DFT results

We ran r2SCAN on Cu3GaO6 (space group P2/m) and found that its unit-cell volume (Z = 1) is 99.80 Å³.